Simulation summary

## MoTeO6 (P2_1)
r2SCAN+U results
net moment per formula unit: 0.00 μB

## ZrBaN2 (P4/nmm)
HSE06 results
net moment per formula unit: 0.00 μB